First-principles data

## Mg1 O6 V1 Y2 (#12)
r²SCAN+U results
electrons per atom (filled shells, Y 4d): 1.2
band centre from the valence band top (filled shells, Y 4d): -4.07 eV
electrons per atom (filled shells, V 3d): 2.9
band centre from the valence band top (filled shells, V 3d): -3.67 eV
electrons per atom (filled shells, O 2p): 5.0
band centre from the valence band top (filled shells, O 2p): -3.50 eV

## Fe2TiO4 (Imma)
LAK results
magnetic moment: 0.07 μB per atom
measured: Fe2TiO4 (ulvöspinel, Fd-3m): saturation moment per atom = 0.029 μB (in a saturating field, approximate; weak net moment of a nominal antiferromagnet)

## C1 Cr2 La1 Si2 (#123), -1% uniaxial strain along [001]
DFT-HSE06 results
lowest optical phonon at the zone centre (negative if imaginary): 170.9 cm⁻¹

## UO₂(H₂AsO₄)₂·H₂O (#15)
r²SCAN+rVV10 results
hole mass (at 2° from c): 4.0 m_e
hole mass (at 2° from the normal to the bc plane): 9.8 m_e
hole mass (along b): 26 m_e

## Ag3 Zn2 (#71)
DFT-r2SCAN results
permittivity at 633 nm (ε1): -16
permittivity at 633 nm (ε2): 6.4

## Mn3 Se2 Te2 (#12)
DFT-HSE06 results
theoretical band gap: 0.00 eV

## Al1 In5 P5 Sb1 (#25), -1% uniaxial strain along [100]
GFN1-xTB (tight binding) results
energy relative to the unstrained cell: 0.577 meV/atom
uniaxial stress, positive in tension: -0.634 GPa

## Ag2 Ba1 Ga5 (#71)
DFT-r2SCAN results
states at the Fermi level per eV per atom of its element (Ba 5d): 0.33
states at the Fermi level per eV per atom of its element (Ag 4d): 0.077
states at the Fermi level per eV per atom of its element (Ga 4s): 0.071
states at the Fermi level per eV per atom of its element (Ga 4p): 0.33

## Ca1 O2 Sr1 (#141)
PET-OMat-S+D3(BJ) (machine-learned potential) results
lowest optical phonon at the zone centre (negative if imaginary): 139.4 cm⁻¹
mean lattice thermal conductivity at 300 K: 6.875 W/(m K)
lattice thermal conductivity across the c axis at 300 K: 6.745 W/(m K)
lattice thermal conductivity along the c axis at 300 K: 7.135 W/(m K)
mean lattice thermal conductivity at 300 K with a single isotope of each element: 6.894 W/(m K)

## Al1 O5 Ti1 Y1 (#55), n-type conduction
r²SCAN + spin-orbit coupling results
Seebeck coefficient at 300 K (doping 1e+18 per cm³): -578 μV/K
Seebeck coefficient at 300 K (doping 1e+19 per cm³): -381 μV/K
Seebeck coefficient at 300 K (doping 1e+20 per cm³): -194 μV/K
Seebeck coefficient at 300 K (doping 1e+21 per cm³): -59 μV/K

## N1 Pd1 Ti1 Zr2 (#123)
DFT-r2SCAN results
unscreened plasma energy of free electrons: 4.00 eV
least unscreened plasma energy over polarisations: 3.95 eV
lowest plasmon: 13.36 eV
sunlight absorbed by an opaque piece: 46 %
daylight through a 10 nm film: 27 %
width of hyperbolic range: 0.00 eV

## La3FeO7 (Cmcm)
r²SCAN+U results
states at the Fermi level: 0.21 per eV per atom